Computed values

## Sn3GeO8 in C2/c, no. 15, (22-1) surface plane
r²SCAN results
surface energy per unit area: 1.47 J m-2

## Hf2AlC MAX phase
GGA-PBEsol results
enthalpy of formation: -0.73 eV/atom

## NbPtGa in P-6m2
r²SCAN results
electronic DOS at the Fermi energy: 0.55 per eV per atom

## GeTaF7 in P21, no. 4
r2SCAN+rVV10 results
main component V_zz of the EFG tensor at Ge: -11.1 ×10²¹ V/m²
η of the EFG at Ge: 0.15
magnitude of C_Q(Ge): 52.7 MHz
highest-frequency Ge NQR line: 8.76 MHz
main component V_zz of the EFG tensor at Ta: 29.0 ×10²¹ V/m²
η of the EFG at Ta: 0.52

## m-ZrO2, vacancy-Ta pair (VZr–TaZr)
PBE0 results
remark: the host may rearrange around Ta_Zr–v_Zr(+1); the host may rearrange around v_Zr(0); v_Zr can rearrange into a lower defect
pair binding energy for Ta_Zr⁺¹ + Vac_Zr⁰ -> (Ta_Zr–Vac_Zr)⁺¹ (> 0 is attractive): 0.22 eV

## Fe2RhPd2 in C2/m, no. 12
r²SCAN results
magnitude of C_Q(Pd): 27.7 MHz
highest-frequency Pd NQR line: 7.94 MHz

## La0.5Bi0.5Ga0.75Sc0.25O3/CaSnO3 interface on a (001) La0.5Bi0.5Ga0.75Sc0.25O3 substrate
a dielectric-dependent hybrid+SOC results
barrier height for holes going from La0.5Bi0.5Ga0.75Sc0.25O3 to CaSnO3: 1.582 eV
computed energy gap of La0.5Bi0.5Ga0.75Sc0.25O3: 3.954 eV
computed energy gap of CaSnO3: 5.110 eV

## KFeAgF6 in C2, no. 5
GGA-PBEsol results
computed bandgap energy: 0.35 eV

## Ga3Al4P6As in R3m, no. 160
GGA-PBEsol results
v_t (polycrystal): 3.777 km/s
Debye temperature from elastic constants: 455.6 K

## FeV3O8 in Cm
r2SCAN+U shifted to the HSE06 gap results
refractive index n (λ → ∞): 2.46
high-frequency dielectric constant ε_∞: 6.04
refractive index at 589 nm: 3.04
Δn (long-wavelength limit): 0.297
Δn at 589 nm: 0.538
photon energy at which the direct absorption coefficient reaches 1 μm⁻¹: 2.13 eV

## MgVO3 in Cmcm, +1.6% biaxial strain in the (100) plane, other dimensions held
HSE results
computed bandgap energy: 4.00 eV

## KSr2Cr2F11 in I4/mmm, no. 139
r2SCAN+U results
energy above hull (E_hull): 24 meV atom⁻¹
theoretical density: 3.63 g/cm^3

## LaCoP in I41md, +0.8% biaxial strain in the (001) plane
r²SCAN results
relative change in the (001) interplanar spacing: -0.742 %

## Nb2FePtSn2 in I-42d
r²SCAN results
energy above hull (E_hull): 0.0 meV atom⁻¹
energy of cohesion: 5.33 eV/atom
theoretical density: 9.87 g/cm^3
SOC-corrected formation energy: -0.370 eV/atom

## tetragonal GeO2(100) on orthorhombic AlTaO4(001)
r2SCAN+rVV10 with HSE06 band edges results
barrier height for holes going from GeO2 to AlTaO4: 0.496 eV
barrier height for electrons going from AlTaO4 to GeO2: -0.737 eV

## Ba3RhAs3 in P63/mmc, no. 194
r²SCAN results
magnetization M: 0.00 Bohr magnetons per atom